Calculated properties

| Compound | Functional | Remark | Static dielectric constant |
|---|---|---|---|
| a-Hf₀.₉La₀.₁O₁.₁₂N₀.₅₅ | r2SCAN meta-GGA | a learned potential made the glass | 23.7 |
| amorphous Ti70Nb30 oxide | r2SCAN meta-GGA | a learned potential made the glass | 25.6 |